Simulation summary

GFN1-xTB (tight binding) gives In3Ga3As2P4 [Cm, No. 8] a cell volume V (24 atoms) of 583.3 Å³.